Calculated properties

DFT (r2SCAN) run on Ti3Al (I4/mmm) finished: average Bader volume of Ti = 15.0 Å^3, average Bader volume of Al = 22.1 Å^3